With r²SCAN+rVV10, we obtain for Nb2SiS10 (P21212) a field gradient Vzz (Si) of 1.89 ×10²¹ V/m² and a field gradient's asymmetry (Si) of 0.99.